Fr$_{2}$KScBr$_{2}$Cl$_{4}$ (I4/mmm) / AM05 / E$_{f}$: -2.0 eV/atom
KCmCl4 (P-1) / r2SCAN+rVV10 / E$_{f}$: -2.5 eV/atom
K$_{2}$AcLaS$_{4}$ (P2/m) / r2SCAN / E$_{f}$: -2.2 eV/atom
tin niobate (SnNb$_{2}$O$_{6}$) (C2/c) / RPBE / E$_{f}$: -2.2 eV/atom
Laves phase CsBi$_{2}$ (Fd-3m) / RPBE / E$_{f}$: -0.2 eV/atom
Ta$_{2}$NiBe$_{16}$ (R3m) / r2SCAN / E$_{f}$: -0.3 eV/atom
Cs2AsBr5 (I4mm, #107) / PBEsol / E$_{f}$: -1.3 eV/atom
Zn$_{2}$Si$_{2}$P$_{2}$SbAs (C2) / PBEsol / E$_{f}$: -0.1 eV/atom